Calculated properties

crystal & space group & theory & result \\
\hline
LaGa2Al & Cmcm & r2SCAN & energy above hull (E$_{hull}$) 62 meV per atom; crystal binding energy relative to isolated atoms 3.91 eV atom⁻¹; D(E$_{F}$) 0.29 per eV per atom; unrenormalised electronic heat capacity coefficient 2.72 mJ/(mol K²); mass per unit volume 5.80 g/cm³ \\
CePuPt$_{2}$As$_{2}$ & P$\bar{3}$m1 & r2SCAN & energy above hull (E$_{hull}$) 0.0 meV per atom; crystal binding energy relative to isolated atoms 5.36 eV atom⁻¹; D(E$_{F}$) 0.26 per eV per atom; unrenormalised electronic heat capacity coefficient 3.66 mJ/(mol K²); mass per unit volume 11.91 g/cm³; heat of formation with spin-orbit effects included -1.266 eV atom⁻¹ \\
Mg$_{2}$Pd$_{4}$Cu$_{2}$B & I4/mmm & r2SCAN & energy above hull (E$_{hull}$) 13 meV per atom; crystal binding energy relative to isolated atoms 4.20 eV atom⁻¹; D(E$_{F}$) 0.32 per eV per atom; unrenormalised electronic heat capacity coefficient 6.66 mJ/(mol K²); mass per unit volume 8.20 g/cm³ \\
Ca2Ni3AlP4 & P-4m2 & r2SCAN & energy above hull (E$_{hull}$) 104 meV per atom; crystal binding energy relative to isolated atoms 4.37 eV atom⁻¹; D(E$_{F}$) 0.30 per eV per atom; unrenormalised electronic heat capacity coefficient 7.0 mJ/(mol K²); mass per unit volume 4.51 g/cm³ \\
Cu6Ge & R-3m & r2SCAN & energy above hull (E$_{hull}$) 35 meV per atom; crystal binding energy relative to isolated atoms 3.86 eV atom⁻¹; D(E$_{F}$) 0.27 per eV per atom; unrenormalised electronic heat capacity coefficient 4.48 mJ/(mol K²); mass per unit volume 8.97 g/cm³ \\
MgTiCu$_{2}$ & Fm$\bar{3}$m & r2SCAN & energy above hull (E$_{hull}$) 45 meV per atom; crystal binding energy relative to isolated atoms 3.63 eV atom⁻¹; D(E$_{F}$) 0.50 per eV per atom; unrenormalised electronic heat capacity coefficient 4.68 mJ/(mol K²); mass per unit volume 5.76 g/cm³ \\
TiMn$_{2}$P$_{12}$ & C2/c & r2SCAN & energy above hull (E$_{hull}$) 5 meV per atom; crystal binding energy relative to isolated atoms 3.85 eV atom⁻¹; D(E$_{F}$) 0.12 per eV per atom; unrenormalised electronic heat capacity coefficient 4.2 mJ/(mol K²); mass per unit volume 3.93 g/cm³ \\
CrMn$_{4}$Co$_{10}$Ga$_{5}$ & R$\bar{3}$m & r2SCAN & energy above hull (E$_{hull}$) 16 meV per atom; crystal binding energy relative to isolated atoms 4.08 eV atom⁻¹; D(E$_{F}$) 0.50 per eV per atom; unrenormalised electronic heat capacity coefficient 23.4 mJ/(mol K²); mass per unit volume 8.72 g/cm³ \\
K$_{3}$Pd$_{3}$As$_{2}$ & R$\bar{3}$m & r2SCAN+rVV10 & energy above hull (E$_{hull}$) 0.0 meV per atom; crystal binding energy relative to isolated atoms 3.24 eV atom⁻¹; D(E$_{F}$) 0.39 per eV per atom; unrenormalised electronic heat capacity coefficient 7.36 mJ/(mol K²); mass per unit volume 5.05 g/cm³ \\
SrCu2BS4 & I-42m & r2SCAN & energy above hull (E$_{hull}$) 25 meV per atom; crystal binding energy relative to isolated atoms 4.35 eV atom⁻¹; D(E$_{F}$) 0.45 per eV per atom; unrenormalised electronic heat capacity coefficient 8.40 mJ/(mol K²); mass per unit volume 4.19 g/cm³ \\
Zr$_{4}$PdSi & P4/mcc & r2SCAN & energy above hull (E$_{hull}$) 32 meV per atom; crystal binding energy relative to isolated atoms 5.88 eV atom⁻¹; D(E$_{F}$) 0.64 per eV per atom; unrenormalised electronic heat capacity coefficient 9.06 mJ/(mol K²); mass per unit volume 6.97 g/cm³ \\
YCo$_{2}$SiB & I4mm & r2SCAN & energy above hull (E$_{hull}$) 72 meV per atom; crystal binding energy relative to isolated atoms 5.46 eV atom⁻¹; D(E$_{F}$) 0.40 per eV per atom; unrenormalised electronic heat capacity coefficient 4.70 mJ/(mol K²); mass per unit volume 6.34 g/cm³ \\